Simulation summary

DFT (r2SCAN) predicts that orthorhombic In4 Y1 (space group Imma) has a G-modulus of 18.4 GPa, a Young's modulus of elasticity of 49.7 GPa, a ν of 0.35, a ρ of 7.27 g/cm3, a bulk modulus of elasticity of 54.5 GPa and a universal anisotropy of 1.0.
r2SCAN+U+rVV10 gives monoclinic C₄H₈MnN₂O₆ (space group C2/c) an incompressibility of 23 GPa.
HSE06 + SOC predicts that electrons in orthorhombic La2 O7 Zr2 (space group Cmc2₁) has a max. power factor/τ (T = 300 K) of 5.7 ×10¹⁰ W/(m K² s), a max. power factor/τ (T = 600 K) of 11 ×10¹⁰ W/(m K² s) and a max. power factor/τ (T = 900 K) of 15 ×10¹⁰ W/(m K² s).
r2SCAN+U gives the (110) monoclinic Ca2 Mn3 O8 surface (space group C2/m) (O-terminated, with O and Ca beneath, from the bulk band edges) a surface ionization potential of 5.87 eV.
PBEsol+D3(BJ) gives the point defect Si_{P} (site 2 of 2) in tetragonal Ga4 P3 Sb1 (space group I4̄2m) (1 out of 12) (remark: doubtful) a net spin magnetisation per cell of 0.147 μB and a maximum site-projected spin moment of 0.044 μB.
r2SCAN with HSE06 band edges predicts that the point defect Vac_{O} in orthorhombic O9 S2 Tl1 V1 (space group P2₁2₁2₁) (site 4a: 0.05 0.59 0.36) (remark: further charges may be stable) has a number of unpaired electrons in the +2 charge state of 0.00, a number of unpaired electrons in the +1 charge state of 1 and a number of unpaired electrons in the 0 charge state of 0.00.
r2SCAN+rVV10 gives I4/mcm TlInTe2(211) on F-43m AlSb(110) an ideal work of separation (W_sep) of 0.43 J/m2, a minimum interfacial distance of 2.67 angstrom and an interfacial dipole of -0.12 eV.
hybrid DFT (HSE06) predicts that Sc_{Hf}-Sc_{Hf} in ferroelectric orthorhombic HfO₂ has a binding energy for EF at midgap (positive = bound) of -0.17 eV, a binding energy for EF at the CBM (positive = bound) of -0.17 eV and a binding energy for neutral pair from neutral constituents (positive = bound) of 1.05 eV.
DFT (PBEsol) predicts that tetragonal Cu2 Fe1 Ni1 (space group P4mm) has a lowest zone-centre optic mode frequency (negative when imaginary) of 141.0 1/cm.
HSE12s gives tetragonal Cu4 Sn2 Sr1 (space group I4/mcm) ((001)-plane biaxial strain: -1.2%) an electronic density of states near the Fermi level (within about 0.4 eV) of 0.234 states/eV per atom, a ΔE vs. the undeformed cell of 1.978 meV per atom and an average in-plane stress (tensile positive) of -1.411 GPa.
r2SCAN+D3(BJ) predicts that the point defect Nb_{Hf} in half-Heusler HfIrSb (1 out of 16) has a calculated largest energy gap near the Fermi level of 1.289 eV and a calculated energy of the lowest unoccupied state relative to the highest occupied state of 0.000 eV.
DFT (r2SCAN) gives trigonal Cl3 K2 Na1 (space group P3̄m1) a mean atomic volume of 27.9 Å³/atom.
DFT (r2SCAN) predicts that monoclinic Ge1 N2 Zn1 (space group P2₁/c) has a frequency of the strongest IR mode of 571 1/cm, an intensity of the strongest IR band of 738 km/mol, a summed IR intensity ΣI_IR of 3224 km/mol and a maximum polar-mode LO frequency ωLO of 817 1/cm.
DFT (r2SCAN) predicts that cubic O12 Sb5 Y3 (space group I4̄3m) has a NN Sb–O separation of 1.96 angstrom and a NN Y–O separation of 2.24 angstrom.
DFT (PBEsol) gives tetragonal La1 O2 Te1 Y1 (space group I4mm) ((001)-plane biaxial strain: -1.6%) a calculated band-gap energy of 1.61 eV.
optPBE-vdW gives tetragonal Au1 Be1 Cu1 Se4 Si1 (space group I4̄) (remark: doubtful: the cell and its end members may not have kept one structure) an energy relative to the composition-weighted average of BeCu₂SiSe₄ and BeAu₂SiSe₄ in their I4̄2m forms of 8.105 meV per atom.
r2SCAN with HSE06 band edges gives the point defect Teᵢ in wurtzite BeTe (space group P6₃mc) (in the growth environment that most promotes this defect) a formation energy ΔEf with the Fermi level at the center of the bandgap of 4.24 eV.
PBEsol + SOC gives tetragonal Ca2 Ge2 Sn1 (space group P4/mbm) a superconducting gap parameter Δ of 0.12 meV, a London penetration depth λL of 58 nm, a superconducting coherence length of 740 nm, a phonon-enhanced Sommerfeld coefficient of 6.8 mJ/(K² mol of formula units), a DOS at EF summed over both spin channels of 0.39 per eV per atom and an unscreened plasma energy ħω_pl of 4.1 eV.
DFT (r2SCAN) gives the (010) surface of Sr3MgGe2 (space group Ibam) (ending in Sr over Ge) a surface energy per unit area of 0.58 J/m2.
r2SCAN shifted to the HSE06 gap gives BiGaCrO6 (space group P42nm) a calculated absorption onset relative to the band gap of 0.18 eV, an energy at which direct absorption first reaches 10 per micrometre of 2.50 eV, an optical absorption coefficient for vertical transitions at a wavelength of 589 nm of 0.00 per μm and a photovoltaic efficiency limit of a 0.5 μm film from direct optical transitions of 9.9 %.
DFT (r2SCAN) predicts that NaPaO3 (space group Pm-3m) has a m*_DOS,e of 2.97 mₑ, a hole DOS mass of 2.29 mₑ, a smallest vertical gap to the next band up among states near the conduction band edge of 0.39 eV, a minimum directional electron effective mass of 3.27 mₑ, an electron effective mass in the heaviest direction of 3.27 mₑ and a splitting between the spin-up and spin-down conduction band minima of 0.00 eV.
DFT (r2SCAN) predicts that Ba5PdAg2 (space group C2/c) (remark: metallic, and in good metals electrons carry most of the heat) has a bulk-to-shear modulus ratio of 2.50, a longitudinal sound velocity of 2.27 km s⁻¹, a vt of 1.16 km s⁻¹, a Debye velocity of 1.30 km s⁻¹, a T_Debye of 111 K and a lower limit of lattice thermal conductivity of 0.21 W/mK.
optB88-vdW gives the (110) cubic Cu1 Ga1 Ni1 Rh1 surface (space group F4̄3m) (film thickness 8.2 Å) an electron work function of 4.88 eV.
a model fitted to full electron-phonon transport (PBEsol, on bands fitted to HSE06's) predicts that zincblende AlN has a peak directionally averaged thermoelectric power factor for electrons, predicted by a model fit to full matrix elements of 54 μW/(cm K²).
r2SCAN+U+rVV10 predicts that rhombohedral Br8 Co1 Rb3 Tl3 (space group R3̄m) has a calculated min. direct gap of 2.66 eV and a calculated Eg (with SOC) of 2.59 eV.
DFT (r2SCAN) predicts that the (0001) CaCu5-type ThFe₅ surface (ThFe₂-terminated, with 3 Fe beneath and, on the other side, terminated by 3 Fe, with ThFe₂ beneath) has an average surface formation energy of 2.04 J/m2 and a mean direction-averaged surface stress (tensile positive) of 1.1 N/m.
DFT (r2SCAN) predicts that orthorhombic Hf1 N3 O1 Rb2 Ta1 (space group Pbca) has a calculated band-gap energy of 2.67 eV.
DFT (r2SCAN) predicts that Tm2Ti2O7 (space group Fd-3m) has a bulk-to-shear modulus ratio of 1.84, a longitudinal sound velocity of 7.09 km s⁻¹, a vt of 3.98 km s⁻¹, a Debye velocity of 4.43 km s⁻¹, a T_Debye of 587 K and a lower limit of lattice thermal conductivity of 1.7 W/mK.
r2SCAN+rVV10 predicts that a Fm3̄m HoTe (100)/I4/mcm Ta₂Si (112) stack has an ideal work of separation (W_sep) of 2.04 J/m2, a minimum interfacial distance of 2.75 angstrom and a contact potential difference V_CPD of -0.812 eV.
DFT (r2SCAN) gives rhombohedral Au2 Zn15 Zr2 (space group R3̄m) a ρλ product along the least favorable axis of 22.5 ×10⁻¹⁶ Ω m².
DFT (r2SCAN) gives rhombohedral Hf1 Li4 Pu3 S8 (space group R3̄m) a Fermi-level density of states g(EF) in the presence of SOC of 0.71 per eV per atom.
r2SCAN+rVV10 predicts that monoclinic Cd2 Fr2 Te3 (space group C2/m) has a mean atomic volume of 41.9 Å³/atom.